Computed values

formula  symmetry  system  functional  remark  result
MnGeP2  I-42d  -  r2SCAN+rVV10  -  calculated band gap Eg 1.1 eV
LiH  R3m  -3% equibiaxial strain in (0001)  TPSSh  -  calculated band gap Eg 4.3 eV
Mo5RuIrAl  Pmm2  neutral Ru-on-Ir antisite, 32-atom cell, from the pure elements  rev-vdW-DF2  doubtful: it includes the strain energy of another functional's geometry  E_form 0.6 eV
RaLi3P2  C2/m  -  hybrid DFT (HSE06)  -  calculated band gap Eg 1.1 eV
Ga2Ag4Sr  Cmmm  -  DFT (r2SCAN)  -  hyperbolic spectral bandwidth Δ(ħω) 0.00 eV; mean interband ε″ (800–2500 nm) 29
LaScAgIn  F-43m  -  DFT (r2SCAN)  -  intensity reflection coefficient at 450 nm 50 %; intensity reflection coefficient at 550 nm 41 %; intensity reflection coefficient at 633 nm 43 %; intensity reflection coefficient at 650 nm 46 %
MnF6  P-1  -  r2SCAN+U+rVV10, by a search for non-collinear orders  -  net magnetic moment (non-collinear calculation) 1.00 μB per formula unit
BaCe2FeS5  I4/mcm  -  DFT (r2SCAN)  -  net spin moment 0.7 μB per atom
Pt2Mo  Immm  -  DFT (PBEsol)  -  lowest optical-branch frequency at the BZ center (negative for an imaginary mode) 111.0 cm-1
TlZr3S  Cmcm  -  DFT (r2SCAN)  -  average volume per atom 21 Å^3/atom
rock-salt GdAs  -  -  revPBE  -  net spin moment 3.5 μB per atom
cubic perovskite CoKF3  -  -  rev-vdW-DF2  in its own antiferromagnetic order  net spin moment 0.0 μB per atom
Au5PtSr6  Cmmm  -  DFT (r2SCAN)  -  mean Sr Bader volume 19.1 Å^3; mean Pt Bader volume 35.6 Å^3; mean Au Bader volume 34.8 Å^3
InAgTeSe  I2_12_12_1  -  r2SCAN+rVV10  -  square root of the a-axis mean-square displacement of Te at 298 K 0.135 Å; r.m.s. amplitude of vibration of tellurium parallel to the b axis at 298 K 0.152 Å; rms thermal displacement of Te atoms parallel to c at 298 K 0.149 Å; square root of the a-axis mean-square displacement of Se at 298 K 0.143 Å; r.m.s. amplitude of vibration of selenium parallel to the b axis at 298 K 0.139 Å; rms thermal displacement of Se atoms parallel to c at 298 K 0.157 Å
C11H8Cl2N2OZn  C2/c  -  r2SCAN+rVV10  -  K/μ 2.25; longitudinal sound velocity 3.56 km s⁻¹; speed of sound (transverse waves) 1.88 km s⁻¹; average elastic wave velocity vm 2.10 km s⁻¹; θD 278 K; minimum lattice thermal conductivity κ_min 0.80 W m⁻¹ K⁻¹
Hg3GeS2Se2  Cmmm  -  DFT (PBEsol)  -  average volume per atom 21 Å^3/atom
Cu2PdK2Cl8  C2/m  -  DFT (r2SCAN)  -  net spin moment 0.2 μB per atom
Rh3FeTi8  P4/mmm  -  DFT (r2SCAN)  -  bare intraband plasma frequency ħω_p 3.42 eV; minimum principal-axis bare plasma energy ħω_p,min 1.90 eV; position of the lowest plasmon resonance 10.08 eV; opaque-surface solar absorptance α_sol 40 %; visible light transmission (VLT) through a 10 nm film 14 %; hyperbolic spectral bandwidth Δ(ħω) 0.00 eV
Mg5SeS4  I4/mmm  S self-interstitial  r2SCAN with HSE06 band edges  -  (+/2+) CTL above the VBM 0.23 eV; (+/2+) CTL below the CBM 3.29 eV; (0/+) CTL above the VBM 0.81 eV; (0/+) CTL below the CBM 2.71 eV
NiBa2As2  C2/c  -  DFT (r2SCAN)  -  ρ_calc 5.65 g/cc; energy relative to competing phases 65 meV per atom; cohesive energy 3.90 eV atom⁻¹; N(EF) 0.31 per eV per atom
HgTlKS2  P2/c  -  r2SCAN+rVV10  -  hole effective mass at 16° from [10−1] 0.69 m₀; hole eff. mass (b direction) 0.74 m₀; hole effective mass at 22° from [101] 0.90 m₀
MnTlNa2F8  C2/m  -  r2SCAN+U  -  net spin moment 0.3 μB per atom
Ag2CaGeS4  I222  -  DFT (PBEsol)  -  average volume per atom 21 Å^3/atom
ZrCuTlSe3  Cmcm  -  DFT (r2SCAN)  -  Vzz(Zr) 2.37 ×10²¹ V/m²; asymmetry parameter of the electric field gradient at Zr 0.84; magnitude of e²qQ/h at the Zr site 10.1 MHz; highest Zr NQR frequency 2.74 MHz
NiMoCaP2  I-4m2  -  DFT (r2SCAN)  -  bulk modulus B 80 GPa
PON3F2  P-1  -  r2SCAN+rVV10  -  CBM effective mass 15.00 m₀
SmSI  R-3m  -  r2SCAN+rVV10  -  vib. free energy (50 K) 25 meV per atom; vib. free energy (100 K) 19 meV per atom; vib. free energy (200 K) -6 meV per atom; vib. free energy (298 K) -43 meV per atom; vib. free energy (600 K) -198 meV per atom; vib. free energy (1000 K) -464 meV per atom
Ga8Pd2Rh  C2/m  -  DFT (r2SCAN)  -  free-carrier plasma frequency 5.10 eV; RMS Fermi velocity 7.15 ×10⁵ m/s; resistivity–mean free path product (ρλ) 14.6 ×10⁻¹⁶ Ω m²; minimum plasma frequency 4.10 eV; highest plasma frequency ωp in any direction 6.06 eV; ρ × λ (best axis) 11.5 ×10⁻¹⁶ Ω m²
Li6Be3B4O12  P-1  -  DFT (r2SCAN)  -  number of 2p electrons per boron atom in filled states 1.1; DOS-weighted average of E − E_VBM over occupied B 2p states -4.33 eV; number of 2p electrons per oxygen atom in filled states 5.1; DOS-weighted average of E − E_VBM over occupied O 2p states -2.60 eV
K2CaTe2  Ibam  -  r2SCAN+rVV10  -  ρ_calc 2.95 g/cc; energy relative to competing phases 87 meV per atom; cohesive energy 3.22 eV atom⁻¹
GaRuSr  -  film with its surfaces parallel to the (101) planes, approximately 8 Å thick, indexed in the ordered unit cell, with Al on the outermost Ga sites  hybrid DFT (HSE06)  -  electron work function 3.5 eV
Pt2Ta (110)  Immm  11.4 Å thick film  vdW-DF-cx  doubtful: it includes the strain energy of another functional's geometry  surface energy 2.5 J/m2